Q: What does r2SCAN give for hexagonal Cu2Ni3Sc [P6/mmm, no. 191]?
A: The abs(CQ) for Ni is 14.5 MHz, the highest ν_NQR(Ni) is 7.37 MHz, the main component Vzz of the EFG tensor at Cu is -4.92 ×10²¹ V/m², the asymmetry parameter of the electric field gradient at Cu is 0.00, the abs(CQ) for Cu is 26.2 MHz and the highest ν_NQR(Cu) is 13.1 MHz.

Q: What does r2SCAN+rVV10 give for monoclinic Bi2PdSr2 [C2/m, no. 12]?
A: The Pd 4d orbital occupancy per atom is 9.5, the EF-referenced center of mass of the occupied Pd 4d partial DOS is -2.79 eV, the Bi 6s orbital occupancy per atom is 1.8, the EF-referenced center of mass of the occupied Bi 6s partial DOS is -10.92 eV, the Bi 6p orbital occupancy per atom is 4.2 and the EF-referenced center of mass of the occupied Bi 6p partial DOS is -2.40 eV.

Task: estimate the PET-OMat-S (machine-learned potential) result for tetragonal In5P3As2 [I-4m2, no. 119].
Answer: lowest optical phonon frequency at Γ (imaginary shown as negative) 45.50 cm^-1, κl,avg (300 K) 28.96 W/(m K), lattice thermal conductivity κ⊥ (normal to c) at 300 K 32.54 W/(m K) and mean phonon thermal conductivity κph at 300 K, excluding phonon-isotope scattering 29.02 W/(m K)

Task: estimate the r2SCAN+rVV10 result for monoclinic Sn3K2Br8 [C2/m, no. 12].
Answer: calculated smallest direct band-gap energy Eg,dir 2.88 eV and calculated fundamental gap including spin–orbit effects 2.69 eV

Q: What does HSE06 + SOC give for negative charge carriers (e⁻) in monoclinic RhSbAs [P21/c, no. 14]?
A: The maximum PF/τ at 300 K with a Seebeck coefficient of at least 100 μV/K in magnitude is 9.7 ×10¹⁰ W/(m K² s).

Q: What does HSE06+D3(BJ) give for W2Mo2S7Se [P3m1] (-1.5% biaxial strain in the (0001) plane)?
A: The V/N is 17 A^3/atom.

Task: estimate the r2SCAN result for rhombohedral Co5Fe12Ce2 [R-3m, no. 166].
Answer: Fermi-level DOS projected onto Ce 5d orbitals (per eV per Ce atom) 0.49, Fermi-level DOS projected onto Ce 4f orbitals (per eV per Ce atom) 1.67, Fermi-level DOS projected onto Fe 3d orbitals (per eV per Fe atom) 0.68 and Fermi-level DOS projected onto Co 3d orbitals (per eV per Co atom) 0.83

Task: estimate the r2SCAN result for monoclinic W3Ge5As [C2, no. 5] (remark: without LO-TO splitting).
Answer: top zone-centre optical mode 250 cm^-1